DFT results

PET-MAD, harmonic, on a structure that the potential relaxed and DFT didn't predicts that YAg2Zn3 (P6/mmm) (element: Y) has an upper-to-lower edge frequency ratio of the lowest phonon band gap (machine-learning potential, 1 if no gap) of 1, a MLIP zero-point energy E_ZPE of 22.4 meV per atom, a S_vib (298 K, MLIP) of 248.4 J/(mol K), an yttrium phonon band centre from a machine-learned interatomic potential of 114 cm-1, a mean force constant ⟨F⟩ of yttrium calculated with a machine-learning interatomic potential of 78 N/m and a MLIP-predicted per-axis RMS thermal displacement of Y atoms at 0 K of 0.045 Å.

DFT-PBEsol gives AlB2-type TaB₂ (at p = 9 GPa) a 298.15 K entropy of 45.18 J/(mol K). Measurements on TaB2 (P6/mmm) at ambient pressure find a standard entropy of 44.4 J/(mol K) (298 K).